DFT results

formula; symmetry; method; result
BaAg3Pb; Fmm2; optPBE-vdW; "unit cell volume 561.6 Å³; number of atoms in the cell 20"
tetragonal Ti2AgCu; P4mm; PBEsol; unit cell volume (4 atoms) 60.37 Å³
cubic Cs2AgBiBr6; -; PBE; unit cell volume (Z = 4) 1514 Å³
triclinic FeThI5Br; P1; r2SCAN+U+rVV10; "unit cell volume 336.2 Å³; number of formula units Z 1"
hexagonal AlBN2; P-6m2; PBE+D3(BJ); "unit cell volume 195.6 Å³; number of formula units Z 4"
rhombohedral In2PoSe2; R3m; r2SCAN+rVV10; "unit cell volume (hexagonal axes) 450.2 Å³; number of atoms in the cell 15"
monoclinic Fe2Rh6Pt; C2/m; r2SCAN; "unit cell volume (18 atoms) 245.9 Å³; volume per atom 13.66 Å³"
cubic Na2S; -; PBEsol, at 300 K with vibrations, on the crystal relaxed again in that; "unit cell volume (Z = 4) 282.5 Å³; volume per atom 23.54 Å³"
tetragonal Li2TaNbO6; P4/m; PBEsol; "unit cell volume (10 atoms) 112.6 Å³; volume per atom 11.26 Å³"
rhombohedral MgLa4Ag2Zn; R-3m; HSE06; "unit cell volume (hexagonal axes) 692.6 Å³; number of atoms in the cell 24; volume per atom 28.86 Å³"
tetragonal Sc2FeRh4SiB2; P4/mbm; r2SCAN; "unit cell volume 246.6 Å³; number of atoms in the cell 20"
orthorhombic ScYN2; Pmm2; PBEsol; "unit cell volume 153.2 Å³; number of atoms in the cell 12"